HSE06 + spin-orbit coupling run on Zn4InAs3 (R-3m), conduction electrons finished: S at carrier concentration 1e+18 cm⁻³ and T = 600 K = -13 uV/K, S at carrier concentration 1e+19 cm⁻³ and T = 600 K = -13 uV/K, S at carrier concentration 1e+20 cm⁻³ and T = 600 K = -14 uV/K, S at carrier concentration 1e+21 cm⁻³ and T = 600 K = -23 uV/K
r2SCAN meta-GGA run on TmRhIn (P-62m) finished: orbital-resolved DOS at EF for Tm 5d (eV⁻¹ per Tm atom) = 0.57, orbital-resolved DOS at EF for Rh 4d (eV⁻¹ per Rh atom) = 0.41, orbital-resolved DOS at EF for In 5s (eV⁻¹ per In atom) = 0.039, orbital-resolved DOS at EF for In 5p (eV⁻¹ per In atom) = 0.53